r2SCAN gives tetragonal GeP a ⟨v_F²⟩^(1/2) of 1.52 ×10⁶ m/s, a logarithmic average phonon frequency ω_log of 22 meV, a λ-weighted rms phonon frequency √⟨ω²⟩ of 26 meV, an EPC constant λ × second moment of the phonon energy ⟨ω²⟩ of 230 meV², an energy below which phonons contribute 50% of the EPC constant λ of 25 meV and a highest phonon energy ħω_max of 43 meV. r2SCAN gives Ho2Pd2Pb (space group P4/mbm) a ⟨v_F²⟩^(1/2) of 0.59 ×10⁶ m/s, a logarithmic average phonon frequency ω_log of 8.4 meV, a λ-weighted rms phonon frequency √⟨ω²⟩ of 10 meV, an EPC constant λ × second moment of the phonon energy ⟨ω²⟩ of 40 meV², an energy below which phonons contribute 50% of the EPC constant λ of 9.0 meV and a highest phonon energy ħω_max of 21 meV. r2SCAN predicts that C15 CaPt2 (space group Fd-3m) has a ⟨v_F²⟩^(1/2) of 0.49 ×10⁶ m/s, a logarithmic average phonon frequency ω_log of 11 meV, a λ-weighted rms phonon frequency √⟨ω²⟩ of 13 meV, an EPC constant λ × second moment of the phonon energy ⟨ω²⟩ of 79 meV², an energy below which phonons contribute 50% of the EPC constant λ of 9.9 meV and a highest phonon energy ħω_max of 28 meV. r2SCAN predicts that BaZn5 (space group Cmcm) has a ⟨v_F²⟩^(1/2) of 0.57 ×10⁶ m/s, a logarithmic average phonon frequency ω_log of 11 meV, a λ-weighted rms phonon frequency √⟨ω²⟩ of 14 meV, an EPC constant λ × second moment of the phonon energy ⟨ω²⟩ of 84 meV², an energy below which phonons contribute 50% of the EPC constant λ of 12 meV and a highest phonon energy ħω_max of 30 meV. r2SCAN predicts that Th2Tl (space group I4/mcm) has a ⟨v_F²⟩^(1/2) of 0.43 ×10⁶ m/s, a logarithmic average phonon frequency ω_log of 7.1 meV, a λ-weighted rms phonon frequency √⟨ω²⟩ of 8.1 meV, an EPC constant λ × second moment of the phonon energy ⟨ω²⟩ of 29 meV², an energy below which phonons contribute 50% of the EPC constant λ of 7.2 meV and a highest phonon energy ħω_max of 16 meV. r2SCAN gives Zr3S (space group Cmcm) a ⟨v_F²⟩^(1/2) of 0.32 ×10⁶ m/s, a logarithmic average phonon frequency ω_log of 18 meV, a λ-weighted rms phonon frequency √⟨ω²⟩ of 20 meV, an EPC constant λ × second moment of the phonon energy ⟨ω²⟩ of 160 meV², an energy below which phonons contribute 50% of the EPC constant λ of 18 meV and a highest phonon energy ħω_max of 40 meV. r2SCAN gives CrB-type HfAl a ⟨v_F²⟩^(1/2) of 0.57 ×10⁶ m/s, a logarithmic average phonon frequency ω_log of 14 meV, a λ-weighted rms phonon frequency √⟨ω²⟩ of 19 meV, an EPC constant λ × second moment of the phonon energy ⟨ω²⟩ of 150 meV², an energy below which phonons contribute 50% of the EPC constant λ of 12 meV and a highest phonon energy ħω_max of 50 meV.